| Compound | Space group | System | Functional | Remark | Result |
|---|---|---|---|---|---|
| 2H delafossite YCuO2 | - | vacant copper site | r2SCAN with HSE06 band edges | further charges may be stable | number of unpaired electrons in the 0 charge state 1; number of unpaired electrons in the -1 charge state 0.00 |
| Cs3Ru2OCl10 | I4/mmm | - | r2SCAN+rVV10 | - | theoretical E_gap 0.00 eV |
| 2L-GaSiTe3 | - | - | r2SCAN+rVV10 | - | out-of-plane interlayer stiffness 42.5 GPa/nm; shear stiffness Ks 11.3 GPa/nm; interlayer gap between outermost atomic planes 3.53 angstrom |
| CaIr2AlSi | P4/nmm | - | r2SCAN | - | imaginary part of the interband dielectric function at 3 eV 13; imaginary part of the interband dielectric function at 5 eV 6.0 |